Simulation summary

Zr2Ni2Cu (Immm)
functional: r2SCAN meta-GGA
plasma frequency: 4.07 eV
rms Fermi velocity: 3.68 ×10⁵ m/s
resistivity times mean free path: 11.7 ×10⁻¹⁶ Ω m²
lowest plasma frequency: 3.12 eV
highest plasma frequency: 5.30 eV
resistivity times mean free path along best axis: 7.42 ×10⁻¹⁶ Ω m²

La2Cu3AuAl4 (P-4m2)
functional: r2SCAN meta-GGA
plasma frequency: 4.66 eV
rms Fermi velocity: 4.91 ×10⁵ m/s
resistivity times mean free path: 12.3 ×10⁻¹⁶ Ω m²
lowest plasma frequency: 3.78 eV
highest plasma frequency: 5.05 eV
resistivity times mean free path along best axis: 10.6 ×10⁻¹⁶ Ω m²

Ta3MnGa2C2 (P3m1)
functional: r2SCAN meta-GGA
plasma frequency: 3.76 eV
rms Fermi velocity: 4.65 ×10⁵ m/s
resistivity times mean free path: 18.1 ×10⁻¹⁶ Ω m²
lowest plasma frequency: 2.39 eV
highest plasma frequency: 4.29 eV
resistivity times mean free path along best axis: 14.6 ×10⁻¹⁶ Ω m²

Mg6RhZn (I4/mmm)
functional: r2SCAN meta-GGA
plasma frequency: 5.98 eV
rms Fermi velocity: 9.31 ×10⁵ m/s
resistivity times mean free path: 13.4 ×10⁻¹⁶ Ω m²
lowest plasma frequency: 4.59 eV
highest plasma frequency: 6.57 eV
resistivity times mean free path along best axis: 11.4 ×10⁻¹⁶ Ω m²

ZrCoH3 (Cmcm)
functional: r2SCAN meta-GGA
plasma frequency: 2.04 eV
rms Fermi velocity: 2.51 ×10⁵ m/s
resistivity times mean free path: 34.7 ×10⁻¹⁶ Ω m²
lowest plasma frequency: 1.69 eV
highest plasma frequency: 2.37 eV
resistivity times mean free path along best axis: 25.5 ×10⁻¹⁶ Ω m²

ScZr5Ir6 (C2/m)
functional: r2SCAN meta-GGA
plasma frequency: 4.49 eV
rms Fermi velocity: 4.68 ×10⁵ m/s
resistivity times mean free path: 12.5 ×10⁻¹⁶ Ω m²
lowest plasma frequency: 3.94 eV
highest plasma frequency: 5.23 eV
resistivity times mean free path along best axis: 9.26 ×10⁻¹⁶ Ω m²

Sr3Rh2Cu (R-3c)
functional: r2SCAN meta-GGA
plasma frequency: 3.55 eV
rms Fermi velocity: 4.84 ×10⁵ m/s
resistivity times mean free path: 21.7 ×10⁻¹⁶ Ω m²
lowest plasma frequency: 1.71 eV
highest plasma frequency: 5.66 eV
resistivity times mean free path along best axis: 9.13 ×10⁻¹⁶ Ω m²

LiEu2 (I4/mmm)
functional: r2SCAN meta-GGA
plasma frequency: 1.97 eV
rms Fermi velocity: 2.12 ×10⁵ m/s
resistivity times mean free path: 30.1 ×10⁻¹⁶ Ω m²
lowest plasma frequency: 0.88 eV
highest plasma frequency: 2.33 eV
resistivity times mean free path along best axis: 21.6 ×10⁻¹⁶ Ω m²